First-principles data

HfTi2C2N (space group I4mm) by r²SCAN → unit cell volume (Z = 2) 129.3 Å³
cubic BaCa3Cu (space group No. 221) by r²SCAN → unit cell volume 199.8 Å³, number of formula units Z 1
rhombohedral YMgScZrO6 (space group No. 146) by r²SCAN → unit cell volume (hexagonal axes, 30 atoms) 367.5 Å³
orthorhombic Ta7Mo (space group No. 65) by EAM (force field) → unit cell volume 282.6 Å³, number of atoms in the cell 16
tetragonal Sc4ZrAu (space group No. 123) by r²SCAN → unit cell volume 138.2 Å³, number of formula units Z 1
trigonal NbAlN2 (space group No. 156) by PET-MAD-S 1.6 (machine-learned potential) → unit cell volume (4 atoms) 47.26 Å³
Sc2AuSn (space group P21/m) by r²SCAN → unit cell volume (Z = 2) 176.4 Å³
rhombohedral PbMg2I6 (space group No. 148) by vdW-DF-cx → unit cell volume (hexagonal axes) 993.1 Å³, number of atoms in the cell 27
triclinic Cr4Si3 (space group No. 2) by r²SCAN → unit cell volume (77 atoms) 950.2 Å³
orthorhombic Hf2TiN (space group No. 71) by r²SCAN → unit cell volume (Z = 2) 129.8 Å³
monoclinic Sn2BiAsSe2S3 (space group No. 8) by PBEsol → unit cell volume 454.4 Å³, number of atoms in the cell 18
tetragonal Ag2HgSbTe4 (space group No. 121) by MACE-MPA-0 (machine-learned potential) → unit cell volume (16 atoms) 578.6 Å³
tetragonal Nb2Ru3 (space group No. 139) by PBEsol → unit cell volume 153.0 Å³, number of formula units Z 2
tetragonal NaAgSe (space group No. 139) by MACE-MPA-0 (machine-learned potential) → unit cell volume (Z = 8) 778.6 Å³, volume per atom 32.44 Å³
orthorhombic Ag2SnSeTe2 (space group No. 36) by HSE06 → unit cell volume (Z = 4) 764.6 Å³
Ca2SnSe3 (space group Immm) by r²SCAN → unit cell volume 321.5 Å³, number of atoms in the cell 12
monoclinic Y4Te3Se2S2 (space group No. 12) by r2SCAN+rVV10 → unit cell volume 628.1 Å³, number of atoms in the cell 22
orthorhombic TaTiSi4 (space group No. 38) by PBEsol → unit cell volume (12 atoms) 170.9 Å³
tetragonal LaBi2Pb (space group No. 123) by PET-OMat-S (machine-learned potential) → unit cell volume (Z = 1) 125.9 Å³
Co4Ni8Cu (space group C2/m) by r²SCAN → unit cell volume 277.9 Å³, number of formula units Z 2
triclinic As4O4Cl12 (space group No. 2) by r²SCAN → unit cell volume 502.6 Å³, number of atoms in the cell 20
CaIn2PbI3Br3 (space group P1) by r2SCAN+SOC → unit cell volume (Z = 1) 408.1 Å³
Y6ZnSe5 (space group C2/m) by r²SCAN → unit cell volume (24 atoms) 583.3 Å³, volume per atom 24.31 Å³
WAlB (space group Cmcm) by r²SCAN → unit cell volume (12 atoms) 138.4 Å³